Simulation summary

AlCd2AgS4 (I-42m, No. 121) was studied in HSE06, where its cell volume V (16 atoms) equals 374.7 Å³.

Within PBE, TaScSn2O6 (P4/mmm, No. 123) is found to have a unit cell volume of 135.9 Å³ and a number of atoms in the cell of 10.

SnZrBa2O6 (Fm-3m, No. 225) was studied in PBEsol+U, where its unit cell volume equals 571.1 Å³, its number of atoms in the cell equals 40 and its volume per atom equals 14.28 Å³.

TmNi6Te6Se2 (R-3) was studied in PBE, where its unit cell volume (hexagonal axes) equals 941.4 Å³ and its number of formula units Z equals 3.

Within r2SCAN, WHfC2 (R3m, No. 160) is found to have a volume of the conventional unit cell (hexagonal axes) of 405.4 Å³ and a number of atoms in the cell of 36.

Within r2SCAN+D3(BJ), ClI (P21/c, No. 14) is found to have a unit cell volume of 276.4 Å³ and a number of formula units Z of 4.

Within r2SCAN, AuPt3Pd4 (C2/m, No. 12) is found to have a conventional cell volume of 245.9 Å³, a number of formula units Z of 2 and a volume per atom of 15.37 Å³.

NiTlCaO4 (P212121, No. 19) was studied in PBE+U, where its cell volume V (Z = 4) equals 405.2 Å³.

Within MACE-MPA-0 (machine-learned potential), Hf3ZrO8 (C2/m, No. 12) is found to have a unit cell volume of 693.1 Å³ and a number of formula units Z of 4.

Within GFN1-xTB (tight binding), Sn5Ge7 (P3, No. 143) is found to have a cell volume of 329.0 Å³, a number of atoms in the cell of 12 and a volume per atom of 27.42 Å³.

rock-salt MgSe (Fm-3m, No. 225) was studied in PBEsol, where its unit-cell volume equals 165.0 Å³ and its number of formula units Z equals 4.

alpha-FeF3 was studied in r2SCAN+U+rVV10, where its unit cell volume (hexagonal axes) equals 290.2 Å³ and its number of formula units Z equals 6.

Within r2SCAN, Zn3AsI3 (Pm, No. 6) is found to have a unit cell volume of 218.8 Å³, a number of formula units Z of 1 and a volume per atom of 31.25 Å³.

Within HSE06, InAgSTe (Cc, No. 9) is found to have a volume of the unit cell of 466.0 Å³ and a number of atoms in the cell of 16.

GaSb3Se3Te3 (Pm, No. 6) was studied in rVV10, where its unit cell volume (10 atoms) equals 299.6 Å³ and its volume per atom equals 29.96 Å³.

CaRe4Al8 (I4/mmm) was studied in r2SCAN, where its unit cell volume equals 424.1 Å³ and its number of atoms in the cell equals 26.

Within r2SCAN+rVV10, Sr6N2Te3 (R-3c, No. 167) is found to have a unit cell volume (hexagonal axes, 66 atoms) of 1914 Å³.

Within PET-OMat-S (machine-learned potential), Ba3PBi (P-6m2) is found to have a unit cell volume (5 atoms) of 251.6 Å³.

Within r2SCAN+rVV10, Ag3Rb11O5 (C2/m, No. 12) is found to have a unit-cell volume (Z = 4) of 1922 Å³.

Within PET-OMat-S (machine-learned potential), BiCo2AsS2 (P21, No. 4) is found to have a unit cell volume (12 atoms) of 194.6 Å³ and a volume per atom of 16.21 Å³.

vulcanite CuTe was studied in r2SCAN+D3(BJ), where its unit-cell volume equals 89.42 Å³ and its number of formula units Z equals 2.

Within r2SCAN+rVV10, CdMg2Ca6 (P-62m, No. 189) is found to have a cell volume (Z = 1) of 315.7 Å³ and a volume per atom of 35.08 Å³.

Y15Ag16GaSe32 (P1) was studied in HSE06, where its cell volume (64 atoms) equals 1590 Å³.

Al5RuCoTa (Pmm2, No. 25) was studied in r2SCAN+rVV10, where its volume of the conventional unit cell (Z = 1) equals 112.7 Å³.